First-principles data

Formula & Symmetry & Functional & Remark & Absorption onset (α = 1 μm⁻¹) [eV] \\
\hline
AuSr$_{2}$Sb & Fm-3m, cubic & an independent-particle absorption spectrum (r²SCAN+rVV10, shifted to G0W0's gap) & by direct transitions alone, 0.13 eV above the indirect gap & 1.18 \\